We ran DFT-r2SCAN on Ba2Ir2Sn2N (C2/m, #12) and found that its states at the Fermi level is 0.54 per eV per atom.
We ran DFT-r2SCAN on Li4GaRh3O8 (R-3m, #166) and found that its nearest neighbours (Ga–O) is 2.00 Å, its nearest neighbours (Rh–O) is 2.05 Å and its nearest neighbours (Li–O) is 2.14 Å.
We ran DFT-r2SCAN on CuMnCr4S8 (F-43m, #216) and found that its electrons per atom (filled shells, S 3p) is 4.7 and its band centre from the Fermi level (filled shells, S 3p) is -3.38 eV.
We ran DFT-r2SCAN on BaMgAl2Si (Imm2) and found that its mean Bader basin volume (Ba) is 27.0 Å³, its mean Bader basin volume (Mg) is 7.6 Å³, its mean Bader basin volume (Al) is 23.6 Å³ and its mean Bader basin volume (Si) is 36.7 Å³.
When ZnPS3 on PtSSe is calculated with r2SCAN+rVV10 with HSE06 band edges (remark: this method failed a lab check: barrier for holes), the hole barrier from the lower sheet into the upper is 0.792 eV.
When AgCuGa2Te2S2 (C2, #5) is calculated with DFT-HSE06, the formation energy is -0.5 eV/atom.
When Ag2SbO4 (P4_122, #91) is calculated with DFT-r2SCAN, the formation energy is -0.8 eV/atom.
We ran PET-OMat-S (machine-learned potential) on SrLi2Y3S6 (C2/m, #12) and found that its shear modulus (Hill average) is 32.83 GPa, its Young's modulus (Hill average) is 82.18 GPa, its Poisson's ratio (Hill average) is 0.252, its longitudinal speed of sound in a polycrystal is 5.297 km/s, its transverse speed of sound in a polycrystal is 3.052 km/s and its elastic Debye temperature is 360.0 K.
When CdSnS (P2_1/m, #11) is calculated with r2SCAN+rVV10, harmonic, the lowest optical phonon at Γ (negative if imaginary) by r2SCAN is 41 cm⁻¹, the highest phonon at Γ without the LO shift by r2SCAN is 247 cm⁻¹, the lowest phonon among the waves that double the cell (negative if imaginary) by r2SCAN is 12 cm⁻¹, the most imaginary phonon (negative, or 0 if there is none) by r2SCAN is 0 cm⁻¹, the top of the phonon spectrum by r2SCAN is 247 cm⁻¹ and the mean phonon frequency by r2SCAN is 113 cm⁻¹.
When the (10-11) surface of CaMgMnF6 (P-31c) (ending in F over Mg (out of MgF) and F, from the bulk band edges) is calculated with DFT-HSE06, the surface electron affinity is 1.5 eV.
When CaAl2C2 (P-3m1, #164) (-3.6% biaxial strain in the (0001) plane) is calculated with DFT-PBEsol, the energy relative to the unstrained cell is 40.61 meV/atom and the mean in-plane stress, positive in tension is -14.94 GPa.
When BaPb2(CO3)2F2 (R-3m, #166) is calculated with r2SCAN+rVV10, the electrons per atom (filled shells, C 2p) is 1.4, the band centre from the valence band top (filled shells, C 2p) is -5.84 eV, the electrons per atom (filled shells, O 2p) is 4.8, the band centre from the valence band top (filled shells, O 2p) is -3.14 eV, the electrons per atom (filled shells, F 2p) is 5.7 and the band centre from the valence band top (filled shells, F 2p) is -2.56 eV.
We ran DFT-r2SCAN on Fe2TeSe3 (Pm, #6) and found that its elastic constant (C46) is -0.8 GPa.
When CuAu3 (I4/mmm, #139) is calculated with DFT-r2SCAN, the absorption of a small sphere in water (400 to 700 nm) is 31 μm²/μm³ and the absorption of a small sphere in water (700 to 1350 nm) is 1.2 μm²/μm³.
When La2SiO4Se (Pbcm, #57) is calculated with DFT-r2SCAN, the electron density of states mass is 4.5 m_e, the effective density of conduction states at 300 K is 2.4e+20 per cm³, the distance to the next conduction band is 0.00 eV, the hole mass is 1.1 m_e, the hole density of states mass is 4.7 m_e and the effective density of valence states at 300 K is 2.6e+20 per cm³.
We ran DFT-r2SCAN on IrSbTe (P2_13, #198) and found that its Poisson's ratio (Hill average) is 0.228, its longitudinal speed of sound in a polycrystal is 4.804 km/s, its transverse speed of sound in a polycrystal is 2.850 km/s and its elastic Debye temperature is 333.7 K.
We ran r2SCAN+U on CaFeSiO4·H2O (Cc, #9) and found that its energy above hull is 3 meV/atom and its density is 3.14 g/cm³.
When RhPd14Ga (Amm2) is calculated with DFT-r2SCAN, the formation energy is -0.1 eV/atom.
When Y4IrAl3 (Pmm2) is calculated with DFT-r2SCAN, the electrons per atom (filled shells, Y 4d) is 2.0, the band centre from the Fermi level (filled shells, Y 4d) is -1.75 eV, the electrons per atom (filled shells, Ir 5d) is 8.1, the band centre from the Fermi level (filled shells, Ir 5d) is -2.58 eV, the electrons per atom (filled shells, Al 3p) is 2.3 and the band centre from the Fermi level (filled shells, Al 3p) is -2.08 eV.
We ran r2SCAN with HSE06 band edges on a N atom occupying an O lattice site (N_O) in monoclinic Y4Al2O9 (site 4e at 0.43 0.24 0.62, in the growth that favours it most) and found that its formation energy with Fermi level at valence band top (charge +3) is -1.87 eV, its formation energy with Fermi level at valence band top (charge 0) is 2.55 eV and its formation energy with Fermi level at valence band top (charge -1) is 4.96 eV.
We ran DFT-PBEsol on Cu3Sn (P6_3/mmc, #194) (-1.5% biaxial strain in the (11-20) plane) and found that its density of states within about 0.2 eV of the Fermi level is 0.280 states/eV per atom and its mean in-plane stress, positive in tension is -2.442 GPa.
When MoO3(100) on a Cu2ZnSnS4(100) substrate is calculated with r2SCAN+rVV10 with HSE06 band edges, the valence offset (film less substrate) is -1.93 eV and the conduction offset (film less substrate) is -0.0588 eV.
We ran r2SCAN+U and HSE06 on Y2CoTiO6 (P2_1/c, #14) and found that its highest polar longitudinal frequency is 716 cm-1.
When an interstitial H atom (H_i) in Y3ScO6 (Cmc2_1, #36) (in the growth that favours it most) is calculated with r2SCAN with HSE06 band edges, the formation energy with Fermi level at valence band top (charge +1) is -1.79 eV and the formation energy with Fermi level at valence band top (charge -1) is 4.91 eV.